ZrB12 (Fm-3m)
functional: a learned potential, on slabs that it relaxed and DFT didn't
⟨γ⟩_Wulff (MLIP-relaxed slabs, not DFT-relaxed): 3.14 J/m2
Wulff area fraction of the main facet family from slabs relaxed with a machine-learning potential but not with DFT: 43 %
equilibrium morphology flatness from MLFF-optimised slabs without DFT re-optimisation: 1
elongation of the Wulff polyhedron based on surface slabs relaxed by a machine-learned force field instead of DFT: 1
Wulff particle sphericity Ψ (surface slabs relaxed by a machine-learning force field, not DFT): 0.97

Si4N5 (C2/m)
functional: a learned potential, on slabs that it relaxed and DFT didn't
⟨γ⟩_Wulff (MLIP-relaxed slabs, not DFT-relaxed): 1.91 J/m2
Wulff area fraction of the main facet family from slabs relaxed with a machine-learning potential but not with DFT: 46 %
equilibrium morphology flatness from MLFF-optimised slabs without DFT re-optimisation: 1.81
Wulff particle sphericity Ψ (surface slabs relaxed by a machine-learning force field, not DFT): 0.84